{"formula": "intermetallic Lu2Cu2In", "sg": "P4/mbm", "xc": "DFT-r2SCAN", "ωp (E ∥ a) [eV]": 3.6, "c-axis plasma frequency [eV]": 5.8}
{"formula": "3R-MoSeS", "sg": "R3m", "xc": "r²SCAN+rVV10", "compressive thermal stress along a per unit temperature rise in a fixed cell at 300 K [MPa/K]": 1.8, "thermal pressure slope ∂Pth/∂T along b at 300 K [MPa/K]": 1.8, "compressive thermal stress along c per unit temperature rise in a fixed cell at 300 K [MPa/K]": 0.62}
{"formula": "AgGaAl2", "sg": "R-3m", "xc": "DFT-r2SCAN", "density of states at the Fermi energy [per eV per atom]": 0.30}
{"formula": "tristrontium aluminate (Sr3Al2O6)", "sg": "I4/mmm", "case": "electrons as charge carriers", "xc": "HSE06 + spin-orbit coupling", "highest power factor normalised by the relaxation time at 300 K with a Seebeck coefficient of magnitude no less than 100 microvolts per K [×10¹⁰ W/(m K² s)]": 3.5}
{"formula": "LaFeRhP2", "sg": "I-4m2", "xc": "DFT-r2SCAN", "shortest Fe–P distance [Å]": 2.31, "shortest Rh–P distance [Å]": 2.31, "shortest La–P distance [Å]": 3.22}
{"formula": "NaTa3O8", "sg": "Ibam", "case": "interstitial Ta, in the growth that favours it most", "xc": "r²SCAN with HSE06 band edges", "remark": "further charges may be stable", "E_form at the VBM (q = +4) [eV]": -9.80, "E_form at the VBM (q = +3) [eV]": -6.17, "E_form at the VBM (q = +2) [eV]": -2.35}
{"formula": "KFeSiO4", "sg": "P63", "xc": "r²SCAN+U", "principal EFG component Vzz at the K site [×10²¹ V/m²]": -1.59, "EFG asymmetry parameter η at the K site": 0.00, "magnitude of e²qQ/h at the K site [MHz]": 2.32, "highest-frequency K NQR line [MHz]": 1.16, "principal EFG component Vzz at the Fe site [×10²¹ V/m²]": 0.86, "EFG asymmetry parameter η at the Fe site": 0.00}
{"formula": "intermetallic Mg3RhSn3", "sg": "P6_3/mmc", "xc": "DFT-r2SCAN", "elastic shear modulus [GPa]": 25.6, "Young's modulus [GPa]": 67.1, "negative ratio of transverse to axial strain": 0.31, "density [g cm⁻³]": 5.91, "modulus of hydrostatic compression [GPa]": 59.6, "universal anisotropy factor AU": 0.16}
{"formula": "NaV5Br12", "sg": "P1", "xc": "r²SCAN+U+rVV10", "shortest V–Br distance [Å]": 2.56, "shortest Na–Br distance [Å]": 2.83}
{"formula": "C22H8F8", "sg": "P-1", "case": "fluorine vacancy (V_F), 2i site at (0.49, 0.99, 0.35), under the growth conditions most favorable for the defect", "xc": "r²SCAN+rVV10 with HSE06 band edges", "defect formation energy with EF halfway between the VBM and CBM [eV]": 1.71}
{"formula": "PdAgSn6", "sg": "P-1", "case": "on the lattice of PdNiSn6", "xc": "SOGGA", "calculated VBM–CBM gap [eV]": 0.00}
{"formula": "B6O (0001) (R-3m) covered by MoTe2 (0001) (P6_3/mmc)", "xc": "r²SCAN+rVV10", "separation work [J m-2]": 0.703, "minimum interfacial distance [Å]": 2.41, "interface dipole potential [eV]": -0.444}